Q: What does MACE-MPA-0 (machine-learned potential) give for zinc-blende ZnSe (F-43m) (-2% biaxial strain in the (001) plane)?
A: The energy relative to the unstrained structure is 4.270 meV/atom and the average of the two in-plane principal stresses (tension taken as positive) is -1.461 GPa.

Task: estimate the PET-MAD-S 1.6 (machine-learned potential) result for hcp Re ((101̄0) biaxial strain, ε = -3%).
Answer: energy relative to the unstrained structure 44.64 meV/atom and average of the two in-plane principal stresses (tension taken as positive) -18.62 GPa

Q: What does PBE give for ordered Sc₀.₅In₀.₅N (R3m, No. 160) (uniaxial strain ∥ [112̄0]: +2.25%)?
A: The energy relative to the unstrained structure is 3.113 meV/atom and the uniaxial tensile stress (negative in compression) is 2.914 GPa.

Task: estimate the PET-OMat-S (machine-learned potential) result for β-MoB₂ ((0001) biaxial strain, ε = +1%).
Answer: energy relative to the unstrained structure 3.483 meV/atom and average of the two in-plane principal stresses (tension taken as positive) 5.934 GPa

Q: What does r2SCAN+rVV10 give for MgO ((110) biaxial strain, ε = +2%)?
A: The energy relative to the unstrained structure is 8.467 meV/atom and the average of the two in-plane principal stresses (tension taken as positive) is 7.781 GPa.

Task: estimate the PET-OMat-S+D3(BJ) (machine-learned potential) result for zinc-blende ZnO ((001) biaxial strain, ε = -1.2%).
Answer: energy relative to the unstrained structure 1.030 meV/atom and average of the two in-plane principal stresses (tension taken as positive) -1.189 GPa

Q: What does PET-OMat-S (machine-learned potential) give for ZrO2 (P42/nmc) (+3% uniaxial strain along [110])?
A: The energy relative to the unstrained structure is 12.03 meV/atom and the uniaxial tensile stress (negative in compression) is 11.07 GPa.

Task: estimate the LDA result for antifluorite Mg₂Si ((001) biaxial strain, ε = -2.4%).
Answer: energy relative to the unstrained structure 10.82 meV/atom and average of the two in-plane principal stresses (tension taken as positive) -3.633 GPa

Q: What does PET-MAD-S 1.6+D3(BJ) (machine-learned potential) give for rock-salt SrO (+1% equibiaxial strain in (111), other strain components zero)?
A: The energy relative to the unstrained structure is 2.212 meV/atom and the average of the two in-plane principal stresses (tension taken as positive) is 2.102 GPa.

Task: estimate the PET-OMat-S+D3(BJ) (machine-learned potential) result for ceria (CeO2) (Fm-3m) (+2.25% biaxial strain in the (001) plane).
Answer: energy relative to the unstrained structure 15.58 meV/atom and average of the two in-plane principal stresses (tension taken as positive) 8.078 GPa

Task: estimate the rigid-ion Morse (force field) result for ordered Mg₀.₅Zn₀.₅O (P3m1, No. 156) (uniaxial strain ∥ [0001]: +3%).
Answer: energy relative to the unstrained structure 2.759 meV/atom and uniaxial tensile stress (negative in compression) 2.748 GPa

Task: estimate the SevenNet-l3i5 (machine-learned potential) result for ordered Mg₀.₅Zn₀.₅Se (R3̄m, No. 166) ((0001) biaxial strain, ε = +2%).
Answer: energy relative to the unstrained structure 6.364 meV/atom and average of the two in-plane principal stresses (tension taken as positive) 2.451 GPa

Q: What does r2SCAN give for rhombohedral BaTiO3 (R3m) (+1.5% biaxial strain in the (0001) plane, other dimensions held)?
A: The energy relative to the unstrained structure is 5.251 meV/atom and the average of the two in-plane principal stresses (tension taken as positive) is 4.611 GPa.

Q: What does SevenNet-l3i5 (machine-learned potential) give for RuO2 (P42/mnm) (-1% uniaxial strain along [001])?
A: The energy relative to the unstrained structure is 0.783 meV/atom and the uniaxial tensile stress (negative in compression) is -2.275 GPa.

Q: What does PBEsol give for Mg2GeO4 (Fd-3m) (+2.25% biaxial strain in the (001) plane)?
A: The energy relative to the unstrained structure is 8.544 meV/atom and the average of the two in-plane principal stresses (tension taken as positive) is 6.120 GPa.

Q: What does PET-OMat-S (machine-learned potential) give for Al2BP3 (I-4m2) (+1% uniaxial strain along [100], other dimensions held)?
A: The energy relative to the unstrained structure is 0.938 meV/atom and the uniaxial tensile stress (negative in compression) is 1.740 GPa.